DFT (r2SCAN) predicts that Sr$_{2}$LaIrO$_{6}$ (No. 148) has a quadrupole coupling size (La) of 59.7 MHz, a highest NQR line (La) of 12.8 MHz, a field gradient Vzz (O) of 6.95 ×10²¹ V/m², a field gradient's asymmetry (O) of 0.12, a quadrupole coupling size (O) of 4.30 MHz and a highest NQR line (O) of 1.29 MHz.
r2SCAN+U gives Sc$_{2}$VMoO$_{6}$ (No. 146) a quadrupole coupling size (Mo) of 0.201 MHz and a highest NQR line (Mo) of 0.060 MHz.
r2SCAN+rVV10 gives Mg(NH$_{3}$)$_{2}$I$_{2}$ (No. 12) a quadrupole coupling size (N) of 3.01 MHz, a highest NQR line (N) of 2.28 MHz, a field gradient Vzz (I) of -12.6 ×10²¹ V/m², a field gradient's asymmetry (I) of 0.20, a quadrupole coupling size (I) of 210 MHz and a highest NQR line (I) of 62.5 MHz.
DFT (r2SCAN) gives ScMg$_{2}$Zn (No. 63) a quadrupole coupling size (Mg) of 3.87 MHz, a highest NQR line (Mg) of 1.07 MHz, a field gradient Vzz (Zn) of 2.87 ×10²¹ V/m², a field gradient's asymmetry (Zn) of 0.34, a quadrupole coupling size (Zn) of 8.45 MHz and a highest NQR line (Zn) of 2.48 MHz.
r2SCAN+rVV10 predicts that Cs$_{2}$Tl$_{3}$InBr$_{6}$ (No. 12) has a quadrupole coupling size (In) of 39.4 MHz and a highest NQR line (In) of 6.55 MHz.
DFT (r2SCAN) predicts that Ti$_{5}$NbBi$_{2}$ (No. 115) has a quadrupole coupling size (Bi) of 22.7 MHz and a highest NQR line (Bi) of 3.79 MHz.
DFT (r2SCAN) predicts that HfTaN$_{3}$ (No. 62) has a quadrupole coupling size (Ta) of 1677 MHz and a highest NQR line (Ta) of 321 MHz.
DFT (r2SCAN) predicts that CaLaPt (Amm2) has a quadrupole coupling size (La) of 51.0 MHz and a highest NQR line (La) of 10.1 MHz.